Computed values

HSE06 predicts that Fe3 Mn2 Pd1(010) in C2/m, #12 (3.5 Å thick) has a net magnetic moment μ of 3.01 Bohr magnetons per atom.